First-principles data

Ba2CoCuN2 [Pmmm] | r2SCAN (remark: doubtful: two programs disagree under PBEsol) | formation energy -0.46 eV per atom
high-temperature clinoenstatite (MgSiO3) [C2/c], Li on Mg's site, site 4e at 0 0.74 0.25 | r2SCAN with HSE06 band edges (remark: further charges may be stable) | transition level above valence band (0/-1) 1.98 eV | transition level below conduction band (0/-1) 4.60 eV
GeS/PtSTe bilayer | r2SCAN+rVV10 with HSE06 band edges (remark: this method failed a lab check: barrier for holes) | hole barrier from the lower sheet into the upper 0.479 eV
Mo2Co5Pt [Amm2] | EAM (force field) (remark: doubtful: it relaxed to a cell whose proportions differ from the given one's by over 8%) | volume 12.7 Å³ per atom
HgSeSn [P3m1, #156] | r2SCAN+rVV10 | interband ε2 (0.5 eV) 0.03 | interband ε2 (0.75 eV) 3.6 | interband ε2 (1 eV) 8.1 | interband ε2 (1.25 eV) 20 | interband ε2 (1.5 eV) 24 | interband ε2 (2 eV) 30
AcMnTeO6 [Cc] | r2SCAN+U | site moments (Mn) 3.36 μB
CuGeS7Sm3 [P63, #173] | r2SCAN shifted to the HSE06 gap | refractive index at long wavelengths 2.60 | electronic permittivity 6.76 | refractive index at 589 nm 2.77 | birefringence at long wavelengths 0.072 | birefringence at 589 nm 0.099 | Abbe number 12
Hf3NiSi3 [C2/m, #12] | r2SCAN | electrons per atom (filled shells, Hf 5d) 3.3 | band centre from the Fermi level (filled shells, Hf 5d) -2.64 eV | electrons per atom (filled shells, Ni 3d) 8.9 | band centre from the Fermi level (filled shells, Ni 3d) -2.62 eV | electrons per atom (filled shells, Si 3p) 3.0 | band centre from the Fermi level (filled shells, Si 3p) -3.94 eV
GeLa2Pd4Zn3 [P-4m2, #115] | r2SCAN | states at the Fermi level per eV per atom of its element (La 5d) 0.95 | states at the Fermi level per eV per atom of its element (La 4f) 0.092 | states at the Fermi level per eV per atom of its element (Pd 4d) 0.17 | states at the Fermi level per eV per atom of its element (Zn 3d) 0.008 | states at the Fermi level per eV per atom of its element (Ge 4s) 0.014 | states at the Fermi level per eV per atom of its element (Ge 4p) 0.51
SrZn3(100) [C2/m, #12], 10.6 Å thick film | BEEF-vdW | density of states within about 0.4 eV of the Fermi level 0.536 states/eV per atom
AlGaHgSe2Te2 [C2, #5] | r2SCAN+rVV10 | electrons per atom (filled shells, Te 5s) 1.7 | band centre from the valence band top (filled shells, Te 5s) -10.76 eV | electrons per atom (filled shells, Te 5p) 4.4 | band centre from the valence band top (filled shells, Te 5p) -2.15 eV | electrons per atom (filled shells, Se 4p) 4.6 | band centre from the valence band top (filled shells, Se 4p) -2.60 eV
BaCaNb4O12 [P4/mmm, #123] | r2SCAN | mean Bader charge (Ba) 1.59 e | mean Bader charge (Ca) 1.68 e | mean Bader charge (Nb) 2.91 e | mean Bader charge (O) -1.24 e